Calculated properties

rhombohedral NaCeSe<sub>2</sub> in R-3m
functional: LDA
wavenumber of the lowest-lying optical phonon at the Brillouin zone centre (negative if imaginary): 120.8 cm^-1

Zr<sub>2</sub>InN(0001)/FeAl<sub>3</sub>Si<sub>2</sub>(001) interface
functional: r2SCAN+rVV10
work of separation per unit area: 3.51 J/m2
d<sub>min</sub> (film–substrate): 2.59 Å
work function of Zr<sub>2</sub>InN minus that of FeAl<sub>3</sub>Si<sub>2</sub>: 0.326 eV

orthorhombic Cs<sub>2</sub>Sb in Pnma
functional: HSE06
calculated minimum direct band gap: 0.98 eV
calculated band gap in the presence of spin-orbit coupling: 0.81 eV
calculated SOC-corrected minimum direct gap: 0.86 eV

tetragonal NbO<sub>2</sub> (niobium(IV) oxide) in I4<sub>1</sub>/a, H in an interstitial position (H<sub>i</sub>)
functional: HSE06
remark: further charges may be stable
transition level (+1/-1) above E<sub>v</sub>: 1.24 eV
transition level (+1/-1) below E<sub>c</sub>: 0.04 eV